crystal & space group & functional & result \\
\hline
NiTa$_{2}$O$_{6}$ & P4$_{2}$/mnm, No. 136 & PBE & unit cell volume (Z = 2) 208.7 Å³; volume per atom 11.60 Å³ \\
Ca$_{2}$LaYGa$_{2}$O$_{8}$ & Pmc2$_{1}$, No. 26 & r2SCAN & conventional cell volume 347.8 Å³; number of formula units Z 2 \\